Calculated properties

Mg2Zn2Se3Te (C2); PBE0; conventional cell volume (16 atoms): 419.7 Å³; volume per atom: 26.23 Å³
O8 Sb1 Si2 Ta1 (#119); MACE-MPA-0 (machine-learned potential); conventional cell volume: 279.2 Å³; number of atoms in the cell: 24
Cr1 Ge7 Ni8 O48 Te8 (#1); r²SCAN+U; conventional cell volume: 758.9 Å³; number of atoms in the cell: 72
Ca2 Ir2 O1 S5 (#38); SevenNet-l3i5 (machine-learned potential); conventional cell volume (Z = 2): 367.5 Å³